## tetragonal Ni2RbP4 (I4/mmm)
PBEsol results
unit-cell volume: 240.5 Å³
number of atoms in the cell: 14
volume per atom: 17.18 Å³